[r²SCAN] Mn3S8Y3 in R-3m: ħω_p = 1.12 eV, v_F,rms = 2.43 ×10⁵ m/s, ρ·λ = 102 ×10⁻¹⁶ Ω m², ħω_p,min = 0.85 eV, highest plasma frequency ω_p in any direction = 1.23 eV, figure of merit ρλ along the optimal transport axis = 87.6 ×10⁻¹⁶ Ω m²